hybrid DFT (HSE06) gives orthorhombic silver thioarsenate (space group Pmn21, orthorhombic) a longest distance from Ag to its first shell of neighbours of 2.612 Å.